First-principles data

Q: What does HSE06 give for SiTe in Cmc21?
A: The calculated layer band gap is 1.12 eV.

Q: What does HSE06 give for OSbSe in C2?
A: The calculated layer band gap is 2.47 eV.

Q: What does r2SCAN+rVV10 give for Sr2NiGe in R3m?
A: The calculated layer band gap is 0.00 eV.

Q: What does r2SCAN+rVV10 give for Bi2Pt in P31m?
A: The calculated layer band gap is 0.00 eV.

Q: What does HSE06 give for Gd(NO3)3 in P21/c?
A: The calculated layer band gap is 5.36 eV.

Task: estimate the r2SCAN+U+rVV10 result for CdMnI4 in C2/m.
Answer: calculated layer band gap 2.43 eV, calculated layer least direct gap 2.71 eV and calculated layer band gap with spin-orbit coupling 2.30 eV

Q: What does HSE06 give for NiMn2O8 in P-3?
A: The calculated layer band gap is 2.40 eV.

Task: estimate the HSE06 result for AuF6Sn in P-1.
Answer: calculated layer band gap 3.08 eV

Task: estimate the r2SCAN+rVV10 result for Co3RhTe8 in C2/m.
Answer: calculated layer band gap 0.00 eV

Q: What does HSE06 give for BrFeO3Sr2 in P4/nmm?
A: The calculated layer band gap is 3.89 eV.

Task: estimate the HSE06 result for CdClF in R-3m.
Answer: calculated layer band gap 4.84 eV

Task: estimate the HSE06 result for InSnTe in R-3m.
Answer: calculated layer band gap 0.86 eV